With MACE-MPA-0 (machine-learned potential), we obtain for intermetallic TaMoCo5Ni (P4/mmm) a conventional cell volume of 95.53 Å³ and a number of atoms in the cell of 8.

Calculations on AgNi5 (Pmmm) with HSEsol (remark: doubtful: the cell isn't fully relaxed) yield a conventional cell volume of 72.41 Å³ and a number of atoms in the cell of 6.

With r²SCAN, we obtain for LiIBr2 (P63/mmc) a conventional cell volume of 252.2 Å³ and a number of atoms in the cell of 8.

With TM, we obtain for the molybdenum chromium titanium nitride Mo2CrTiN4 (P-3m1) a conventional cell volume of 75.75 Å³, a number of formula units Z of 1 and a volume per atom of 9.469 Å³.

With MACE-MPA-0 (machine-learned potential), we obtain for the calcium cadmium arsenide CaCd2As2 (P-3m1) a conventional cell volume of 124.5 Å³, a number of atoms in the cell of 5 and a volume per atom of 24.91 Å³.

Calculations on TaTiCo10 (Pmmm) with SevenNet-0 (machine-learned potential) yield a conventional cell volume of 137.9 Å³ and a number of formula units Z of 1.

With r²SCAN+rVV10, we obtain for Si2Se3 (P1) a conventional cell volume (Z = 4) of 559.8 Å³.

Calculations on Sr2LuFeO6 (Fm-3m) with r²SCAN+U yield a conventional cell volume (Z = 4) of 505.6 Å³ and a volume per atom of 12.64 Å³.

Calculations on Ca2MgH4Bi2O10 (P-1) with PBEsol yield a conventional cell volume of 232.2 Å³ and a number of formula units Z of 1.

Calculations on Ge7C (Pmn21) with PBEsol yield a conventional cell volume of 316.0 Å³ and a number of atoms in the cell of 16.

Calculations on TiPtAl5 (P4/mmm) with mBEEF yield a conventional cell volume of 112.8 Å³, a number of atoms in the cell of 7 and a volume per atom of 16.12 Å³.

Calculations on La3SnN (Pm-3m) with HSE12s yield a conventional cell volume of 133.1 Å³, a number of atoms in the cell of 5 and a volume per atom of 26.61 Å³.

Calculations on the titanium indium oxide Ti6In2O (P-3m1) with r²SCAN yield a conventional cell volume of 145.1 Å³ and a number of formula units Z of 1.

With r²SCAN+rVV10, we obtain for the thallium silver telluride Tl3Ag2Te6 (I4/mmm) a conventional cell volume (22 atoms) of 688.6 Å³.

Calculations on the hafnium tin titanium sulfide HfSn2TiS8 (C2/m) with rMS-RPBEl yield a conventional cell volume of 566.0 Å³ and a number of formula units Z of 2.

Calculations on Zn2SbI (I-42d) with r²SCAN+D4 yield a conventional cell volume (Z = 4) of 488.5 Å³ and a volume per atom of 30.53 Å³.

Calculations on the titanium mercury nitride Ti2Hg4N (P-3m1) with r²SCAN yield a conventional cell volume of 124.4 Å³, a number of atoms in the cell of 7 and a volume per atom of 17.77 Å³.

Calculations on LaCuO3 (Ama2) with SevenNet-l3i5 (machine-learned potential) yield a conventional cell volume of 283.3 Å³ and a number of atoms in the cell of 20.

Calculations on the beryllium copper gallium selenide BeCuGaSe3 (Cm) with PET-OMAD-S+D3(BJ) (machine-learned potential) yield a conventional cell volume (12 atoms) of 229.9 Å³.

With SevenNet-l3i5 (machine-learned potential), we obtain for HgZnSi2Bi4 (I-4) a conventional cell volume of 544.8 Å³ and a number of formula units Z of 2.

Calculations on zinc hexafluorotitanate (Fm-3m) with r²SCAN+D3(BJ) yield a conventional cell volume of 463.9 Å³ and a number of formula units Z of 4.

With MACE-MPA-0 (machine-learned potential), we obtain for intermetallic BeVMn (Ama2) a conventional cell volume (Z = 8) of 257.9 Å³.

Calculations on intermetallic Cu7Co (Fm-3m) with PBEsol (remark: not the ground state) yield a conventional cell volume of 357.7 Å³ and a number of formula units Z of 4.

Calculations on calcium hydride (Fm-3m) with PET-MAD-S 1.6 (machine-learned potential) yield a conventional cell volume (Z = 4) of 156.2 Å³ and a volume per atom of 13.01 Å³.

With r²SCAN, we obtain for GaYGeO5 (P21) a conventional cell volume (32 atoms) of 351.4 Å³.

With PBEsol, we obtain for Sn4SSe2Te (P4/mmm) a conventional cell volume of 215.4 Å³, a number of atoms in the cell of 8 and a volume per atom of 26.93 Å³.

Calculations on Ni2CuIn4 (I4/mmm) with TM yield a conventional cell volume of 238.8 Å³ and a number of atoms in the cell of 14.

Calculations on the sodium lithium oxide Na2LiO3 (Cm) with r²SCAN yield a conventional cell volume of 299.8 Å³ and a number of atoms in the cell of 24.

With r²SCAN, we obtain for intermetallic RhCo2 (Fd-3m) a conventional cell volume of 291.6 Å³ and a number of atoms in the cell of 24.

Calculations on the barium indium tin telluride Ba2InSnTe5 (Cmc21) with r²SCAN+rVV10 yield a conventional cell volume of 1300 Å³ and a number of atoms in the cell of 36.

With r²SCAN+rVV10, we obtain for RbAgCl4 (C2/c) a conventional cell volume of 667.0 Å³ and a number of atoms in the cell of 24.

With r²SCAN, we obtain for MoCo (Cmme) a conventional cell volume of 108.6 Å³ and a number of formula units Z of 4.